Calculated properties

crystal & symmetry & case & theory & remark & result \\
\hline
HfSn2GeO8 & C2/m & - & r²SCAN & - & hole eff. mass (directional harmonic avg.) 1.616 m₀; arithmetic mean of the Voigt and Reuss shear moduli 109.1 GPa; modulus of elasticity (Hill average) 281.0 GPa; Poisson's ratio from the Hill-averaged bulk and shear moduli 0.288; polycrystalline longitudinal elastic wave velocity vl 7.020 km/s \\
ordered MgGe0.5Si0.5N2 & I-4 & - & optB88-vdW & doubtful & hole eff. mass (directional harmonic avg.) 1.323 m₀ \\
Bi3NbO7 & C2221 & +2.4% biaxial (010) strain at constant perpendicular cell length & r²SCAN & - & hole eff. mass (directional harmonic avg.) 1.329 m₀; E_strained − E_unstrained 13.77 meV atom⁻¹; mean in-plane stress (negative in compression) 6.251 GPa \\
ordered CdGeAs0.5PSb0.5 & C2 & - & r²SCAN & - & hole eff. mass (directional harmonic avg.) 0.095 m₀ \\
ordered AgAlS0.5Te1.5 & C2 & - & PBEsol & - & hole eff. mass (directional harmonic avg.) 0.265 m₀; arithmetic mean of the Voigt and Reuss shear moduli 18.18 GPa; modulus of elasticity (Hill average) 49.04 GPa; highest phonon frequency at q = 0 for the cell used in the calculation 390.7 1/cm; Poisson's ratio from the Hill-averaged bulk and shear moduli 0.349; polycrystalline longitudinal elastic wave velocity vl 3.876 km/s \\
YGaBr6 & Fm-3m & - & r²SCAN & doubtful & hole eff. mass (directional harmonic avg.) 1.212 m₀ \\
TlSbF6 & R-3 & - & r²SCAN+SOC & - & hole eff. mass (directional harmonic avg.) 3.594 m₀ \\
Ga2GeSe & I-42d & - & r²SCAN & - & hole eff. mass (directional harmonic avg.) 0.131 m₀ \\
BaMgBiF & P4/nmm & - & PBEsol & doubtful & hole eff. mass (directional harmonic avg.) 0.326 m₀ \\
Y2C3N6 & C2/m & ε_biax = +1.2% in the (001) plane & SCAN & doubtful & hole eff. mass (directional harmonic avg.) 1.572 m₀ \\
NaSnP & R3m & - & PBEsol & - & hole eff. mass (directional harmonic avg.) 0.477 m₀; arithmetic mean of the Voigt and Reuss shear moduli 13.35 GPa; modulus of elasticity (Hill average) 35.22 GPa; c11 81.33 GPa; c12 20.10 GPa \\
Mg4CdHgSe6 & P1 & - & BLYP+D3 & doubtful & hole eff. mass (directional harmonic avg.) 0.429 m₀ \\
BaPbWO6 & P312 & - & r²SCAN+rVV10 & doubtful & hole eff. mass (directional harmonic avg.) 4.635 m₀ \\
ordered Al0.625Ga0.375N & C222 & -0.75% axial strain in the [100] direction & HSE06 & doubtful & hole eff. mass (directional harmonic avg.) 0.558 m₀ \\
Ga2AlP2Sb & Imm2 & - & r²SCAN & doubtful & hole eff. mass (directional harmonic avg.) 0.216 m₀ \\
ordered Ta0.5Nb0.5I3Br & C2 & +0.75% axial strain in the [010] direction & r²SCAN+D3(BJ) & doubtful & hole eff. mass (directional harmonic avg.) 0.796 m₀ \\